Simulation summary

formula & symmetry & theory & result \\
\hline
Sc$_{2}$PdPtSb$_{2}$ & Pm, #6 & DFT (r2SCAN) & hull distance 2 meV per atom; energy of cohesion 5.04 eV atom⁻¹; ρ 8.25 g/cm^3; SOC-corrected formation energy -1.212 eV atom⁻¹ \\
Pr$_{3}$SbO$_{7}$ & Cmcm, #63 & hybrid DFT (HSE06) & ε$_{∞}$ 3.95; refraction index 1.99; birefringence magnitude 0.026; optical reflectivity at photon energies below E$_{g}$ 0.109; clamped-ion polarisability 19.2 Å³ per formula unit \\